Calculations on MgIn₂ (space group C2/c, #15) with PET-MAD-S 1.6 (machine-learned potential) (remark: doubtful) yield a lowest zone-centre optic mode frequency (negative when imaginary) of 19.09 cm⁻¹.